First-principles data

- rubidium thallium indium oxide (Rb₂TlInO₄) (P2/m): GGA-PBEsol (remark: doubtful) hole effective mass (harmonic mean over directions) 1.187 m_e